Within r2SCAN, hexagonal PdNb₄S₈ (P6₃/mmc, hexagonal) is found to have a B_0 of 81 GPa. PtAg3 (C2/m) was studied in MACE-MPA-0 (machine-learned potential), where its B_0 equals 114 GPa. monoclinic Sr₂CdUO₆ (P2₁/c, monoclinic) was studied in r2SCAN, where its B_0 equals 117 GPa. InGaBi2 (P3m1) was studied in PBEsol, where its B_0 equals 38 GPa. Within r2SCAN+U, triclinic Ti₂V₂O₇ (P1̄, triclinic) is found to have a B_0 of 204 GPa. Within r2SCAN, tetragonal Ta₂WSn (P4₂/mmc, tetragonal) is found to have a B_0 of 215 GPa. Within r2SCAN, LaV6Sn6 (P6/mmm) is found to have a B_0 of 80 GPa. Within r2SCAN+rVV10, tetragonal Ga₂GeTe (I4̄2d, tetragonal) is found to have a B_0 of 56 GPa. Within r2SCAN, Be3ZnTeS3 (R3m) is found to have a B_0 of 81 GPa. Within MACE-MPA-0+D3(BJ) (machine-learned potential), trigonal MgHgZn₂S₄ (P3m1, trigonal) is found to have a B_0 of 67 GPa. Within PET-OMat-S (machine-learned potential), cubic KNaSrSn (F4̄3m, cubic) is found to have a B_0 of 18 GPa. tetragonal PbHg₂S₂I₂ (P4/mbm, tetragonal) was studied in r2SCAN+rVV10, where its B_0 equals 33 GPa. Within r2SCAN, orthorhombic LaYCu₃ (Cmcm, orthorhombic) is found to have a B_0 of 54 GPa. Within r2SCAN, B2 MgAg is found to have a B_0 of 71 GPa. When it is measured, the bulk modulus is 67.6 GPa (beta', single crystal, 150 K, from single-crystal elastic constants). Li2C6H4O8S2·2H2O (P-1) was studied in r2SCAN+rVV10, where its B_0 equals 29 GPa. Fr2CuAgS3O (Cm) was studied in HISS, where its B_0 equals 17 GPa.